Calculated properties

crystal; space group; theory; result
Ca4Pd2Ag5; P2/m; DFT (r2SCAN); "electric field gradient Vzz at Pd 11.0 ×10²¹ V/m²; EFG asymmetry (Pd) 0.22; modulus of the palladium nuclear quadrupole coupling e²Qq/h 176 MHz; maximum palladium nuclear quadrupole resonance (NQR) frequency 52.2 MHz"
BaY6Si3B6O24F2; P3m1; DFT (r2SCAN); "electric field gradient Vzz at B -0.68 ×10²¹ V/m²; EFG asymmetry (B) 0.96; modulus of the boron nuclear quadrupole coupling e²Qq/h 0.666 MHz; maximum boron nuclear quadrupole resonance (NQR) frequency 0.380 MHz"
KTlCdCl6; P312; r2SCAN+rVV10; "electric field gradient Vzz at Cd 0.41 ×10²¹ V/m²; EFG asymmetry (Cd) 0.00; electric field gradient Vzz at Cl 10.9 ×10²¹ V/m²; EFG asymmetry (Cl) 0.98; modulus of the chlorine nuclear quadrupole coupling e²Qq/h 21.6 MHz; maximum chlorine nuclear quadrupole resonance (NQR) frequency 12.4 MHz"
LuAu3; Pmmn; DFT (r2SCAN); "electric field gradient Vzz at Lu 2.88 ×10²¹ V/m²; EFG asymmetry (Lu) 0.87; modulus of the lutetium nuclear quadrupole coupling e²Qq/h 243 MHz; maximum lutetium nuclear quadrupole resonance (NQR) frequency 47.9 MHz"
Ca3In2Ga4; C2/m; DFT (r2SCAN); "electric field gradient Vzz at In 9.25 ×10²¹ V/m²; EFG asymmetry (In) 0.38; modulus of the indium nuclear quadrupole coupling e²Qq/h 173 MHz; maximum indium nuclear quadrupole resonance (NQR) frequency 28.4 MHz"
AgIr2S4; Fd-3m; DFT (r2SCAN); "electric field gradient Vzz at Ag 0.00 ×10²¹ V/m²; electric field gradient Vzz at S -2.65 ×10²¹ V/m²; EFG asymmetry (S) 0.00; modulus of the sulfur nuclear quadrupole coupling e²Qq/h 4.44 MHz; maximum sulfur nuclear quadrupole resonance (NQR) frequency 2.22 MHz"
RbFeCrS3; P21/m; DFT (r2SCAN); "electric field gradient Vzz at Rb -5.02 ×10²¹ V/m²; EFG asymmetry (Rb) 0.70; modulus of the rubidium nuclear quadrupole coupling e²Qq/h 16.2 MHz; maximum rubidium nuclear quadrupole resonance (NQR) frequency 8.73 MHz; electric field gradient Vzz at Fe -3.38 ×10²¹ V/m²; EFG asymmetry (Fe) 0.09"
Na2ScNpS4; P2/m; DFT (r2SCAN); "electric field gradient Vzz at Sc 0.87 ×10²¹ V/m²; EFG asymmetry (Sc) 0.74; modulus of the scandium nuclear quadrupole coupling e²Qq/h 4.62 MHz; maximum scandium nuclear quadrupole resonance (NQR) frequency 0.932 MHz"
Zr3PdAl3Si2; P-62m; DFT (r2SCAN); "electric field gradient Vzz at Si -2.51 ×10²¹ V/m²; EFG asymmetry (Si) 0.00"
La2RhGe2; C2/m; DFT (r2SCAN); "electric field gradient Vzz at Rh 6.76 ×10²¹ V/m²; EFG asymmetry (Rh) 0.13"
K2HfBr5Cl; I4mm; r2SCAN+rVV10; "electric field gradient Vzz at K 0.21 ×10²¹ V/m²; EFG asymmetry (K) 0.14; modulus of the potassium nuclear quadrupole coupling e²Qq/h 0.302 MHz; maximum potassium nuclear quadrupole resonance (NQR) frequency 0.151 MHz; electric field gradient Vzz at Hf -7.01 ×10²¹ V/m²; EFG asymmetry (Hf) 0.00"
Y2WMnSi2C; Cm; DFT (r2SCAN); "electric field gradient Vzz at C -2.95 ×10²¹ V/m²; EFG asymmetry (C) 0.42"
Ca2RuSi2; C2/m; DFT (r2SCAN); "electric field gradient Vzz at Ru -3.19 ×10²¹ V/m²; EFG asymmetry (Ru) 0.13; modulus of the ruthenium nuclear quadrupole coupling e²Qq/h 35.5 MHz; maximum ruthenium nuclear quadrupole resonance (NQR) frequency 10.6 MHz"
WMo6Cr; P4/mmm; DFT (r2SCAN); "electric field gradient Vzz at Cr 0.16 ×10²¹ V/m²; EFG asymmetry (Cr) 0.00; modulus of the chromium nuclear quadrupole coupling e²Qq/h 0.589 MHz; maximum chromium nuclear quadrupole resonance (NQR) frequency 0.294 MHz"
Na4ZnFeO6; C2; r2SCAN+U; "electric field gradient Vzz at Zn 2.70 ×10²¹ V/m²; EFG asymmetry (Zn) 0.48; modulus of the zinc nuclear quadrupole coupling e²Qq/h 7.97 MHz; maximum zinc nuclear quadrupole resonance (NQR) frequency 2.30 MHz; electric field gradient Vzz at Fe 1.71 ×10²¹ V/m²; EFG asymmetry (Fe) 0.82"
La2FeIr2; Immm; DFT (r2SCAN); "electric field gradient Vzz at La 8.30 ×10²¹ V/m²; EFG asymmetry (La) 0.66; modulus of the lanthanum nuclear quadrupole coupling e²Qq/h 41.3 MHz; maximum lanthanum nuclear quadrupole resonance (NQR) frequency 8.45 MHz; electric field gradient Vzz at Fe -5.19 ×10²¹ V/m²; EFG asymmetry (Fe) 0.86"